At the r2SCAN+rVV10 level, CuMg2GaS4 in No. 7 shows a volume of the conventional unit cell (16 atoms) of 326.6 Å³.
According to DFT (r2SCAN), V3Mn3Si2 in No. 155 has a volume of the conventional unit cell (hexagonal axes) of 289.0 Å³, a number of formula units Z of 3 and a volume per atom of 12.04 Å³.
According to DFT (r2SCAN), FeB4 in No. 58 has a cell volume of 71.03 Å³ and a number of atoms in the cell of 10.
At the hybrid DFT (HSE06) level, BaGeH3 in No. 12 shows a cell volume of 351.8 Å³, a number of formula units Z of 4 and a volume per atom of 17.59 Å³.
At the MACE-MPA-0 (machine-learned potential) level, Al3PSb2 in Imm2 shows a volume of the unit cell (12 atoms) of 314.6 Å³.
According to DFT (r2SCAN), NaCoPtO4 in No. 74 has a unit cell volume of 312.8 Å³ and a number of formula units Z of 4.
According to TPSS, Rb2AsCl5 in I4mm has a conventional cell volume of 547.1 Å³ and a number of formula units Z of 2.
At the vdW-DF2 level, Ag8Sn in No. 139 shows a volume of the unit cell (Z = 2) of 377.7 Å³.
At the vdW-DF-cx level, Au shows a cell volume of 68.91 Å³ and a number of atoms in the cell of 4.
At the MACE-MPA-0 (machine-learned potential) level, K6O2ClBr in No. 65 shows a unit cell volume (20 atoms) of 569.4 Å³.
According to PET-OMat-S (machine-learned potential), YPd2ZnGa2 in No. 164 has a volume of the conventional unit cell (6 atoms) of 107.6 Å³.
According to DFT (r2SCAN), InGaAsP in R3m has a unit cell volume (hexagonal axes) of 291.1 Å³ and a number of formula units Z of 3.